Simulation summary

Crystal, Space group, Functional, Computed Eg [eV]
Ni3Co2Sb(PO4)6, P1, DFT-HSE06, 0.38